Calculated properties

We ran HSE06+D3 on C13H6F3I2N in P212121 (under 2 GPa) and found that its longest center-to-vertex distance in the I coordination polyhedron is 2.085 Å and its volume change is -13.86 %.